Calculations on Al at infinite dilution in Ti4BN2 in Cmcm, no. 63 with r²SCAN (remark: it replaces B) yield a heat of solution at saturation of 1.28 eV and a change of volume of 10.1 Å³ per solute atom. Calculations on In at infinite dilution in beta-Ta2N with r²SCAN (remark: it replaces Ta) yield a heat of solution at saturation of 2.85 eV and a change of volume of 4.2 Å³ per solute atom. With r²SCAN, we obtain for a dilute B solute on Ge's site in Cr5Ge3 in I4/mcm a heat of solution at saturation of 1.25 eV and a change of volume of -16.1 Å³ per solute atom. Calculations on Se at infinite dilution in stannite-type Cu2ZnGeTe4 with r2SCAN+rVV10 (remark: it replaces Te) yield a heat of solution at saturation of 0.29 eV and a change of volume of -11.2 Å³ per solute atom. With r²SCAN, we obtain for Si at infinite dilution in Cu3Sn in P63/mmc, no. 194 (remark: it replaces Sn) a heat of solution at saturation of 0.38 eV and a change of volume of -8.5 Å³ per solute atom. Calculations on Ge at infinite dilution in orthorhombic PtSi in Pnma, no. 62 with r²SCAN (remark: it replaces Si) yield a heat of solution at saturation of 0.09 eV and a change of volume of 2.2 Å³ per solute atom. Calculations on a dilute In solute in YMgCu4 in F-43m with r²SCAN (remark: it replaces Mg) yield a heat of solution at saturation of 0.05 eV and a change of volume of 0.7 Å³ per solute atom. With r²SCAN, we obtain for a dilute Y solute in Co2MnAl in Fm-3m (remark: it replaces Mn) a heat of solution at saturation of 2.04 eV, a change of volume of 13.3 Å³ per solute atom and a solute moment of -0.2 μB. With r²SCAN, we obtain for a dilute Te solute in Pd3B in Pnma (remark: it replaces Pd) a heat of solution at saturation of 1.76 eV and a change of volume of 9.5 Å³ per solute atom. With r²SCAN, we obtain for a dilute V solute in Ni20Ga3B6 in Fm-3m (remark: it replaces Ga) a heat of solution at saturation of -0.31 eV and a change of volume of -0.8 Å³ per solute atom. With r²SCAN, we obtain for a dilute Si solute in Ca2RuO4 in P21/c (remark: it replaces Ru) a heat of solution at saturation of 1.53 eV and a change of volume of -11.5 Å³ per solute atom. Calculations on Sb at infinite dilution in B20 FeGe in P213, no. 198 with r²SCAN (remark: it replaces Ge) yield a heat of solution at saturation of 0.99 eV and a change of volume of 9.0 Å³ per solute atom. Calculations on a dilute B solute on S's site in Bi3Te2S in P-3m1 with r2SCAN+rVV10 yield a heat of solution at saturation of 3.58 eV and a change of volume of -9.7 Å³ per solute atom. With r2SCAN+rVV10, we obtain for Mn at infinite dilution in 1T'-MoTe2 (remark: it replaces Mo) a heat of solution at saturation of 0.75 eV, a change of volume of 0.5 Å³ per solute atom and a solute moment of 2.9 μB. Calculations on Ni at infinite dilution in Hf5Te4 in I4/m, no. 87 with r²SCAN (remark: it replaces Hf) yield a heat of solution at saturation of 1.26 eV and a change of volume of -7.8 Å³ per solute atom. Calculations on Ga at infinite dilution in Ti3SiC2 MAX phase with r²SCAN (remark: it replaces Si) yield a heat of solution at saturation of -0.08 eV and a change of volume of 2.2 Å³ per solute atom. Calculations on Fe at infinite dilution in γ′-Cu3Al with r²SCAN (remark: it replaces Cu) yield a heat of solution at saturation of 0.60 eV, a change of volume of 1.1 Å³ per solute atom and a solute moment of 2.7 μB. With r²SCAN, we obtain for Ga at infinite dilution in DyTiGe in P4/nmm, no. 129 (remark: it replaces Ge) a heat of solution at saturation of 0.09 eV and a change of volume of 2.1 Å³ per solute atom. Calculations on Zn at infinite dilution in 1T-TiSe2 with r2SCAN+rVV10 (remark: it replaces Ti) yield a heat of solution at saturation of 1.52 eV and a change of volume of 0.1 Å³ per solute atom. Calculations on a dilute In solute in Zr3Ge in P42/n with r²SCAN (remark: it replaces Ge) yield a heat of solution at saturation of 0.76 eV and a change of volume of 9.4 Å³ per solute atom. With r2SCAN+rVV10, we obtain for Pd at infinite dilution in CaMnBi2 in P4/nmm, no. 129 (remark: it replaces Mn) a heat of solution at saturation of 0.68 eV, a change of volume of -6.8 Å³ per solute atom and a solute moment of 0.1 μB. Calculations on Al at infinite dilution in TiTaC2 in P4/mmm, no. 123 with r²SCAN (remark: it replaces Ti) yield a heat of solution at saturation of 1.02 eV and a change of volume of -0.8 Å³ per solute atom. Calculations on Ga at infinite dilution in Ca3Ag8 in Im-3m, no. 229 with r²SCAN (remark: it replaces Ag) yield a heat of solution at saturation of 0.21 eV and a change of volume of -3.6 Å³ per solute atom. Calculations on Si at infinite dilution in V5Se4 in C2/m, no. 12 with r²SCAN (remark: it replaces Se) yield a heat of solution at saturation of 2.26 eV, a change of volume of -3.5 Å³ per solute atom and a solute moment of 0.1 μB. Calculations on Al at infinite dilution in anti-CdI2-type Ti2O in P-3m1, no. 164 with r²SCAN (remark: it replaces Ti) yield a heat of solution at saturation of 1.35 eV and a change of volume of -1.6 Å³ per solute atom.